At the DFT (r2SCAN) level, Sr2AgBiO6 (space group P21/c) shows an rms vibrational amplitude of Ag in the a direction at 298 K of 0.072 Å, a root-mean-square displacement of silver atoms along b at 298 K of 0.062 Å, a u_rms of Ag along c at 298 K of 0.088 Å, an rms vibrational amplitude of Sr in the a direction at 298 K of 0.092 Å, a root-mean-square displacement of strontium atoms along b at 298 K of 0.094 Å and a u_rms of Sr along c at 298 K of 0.102 Å.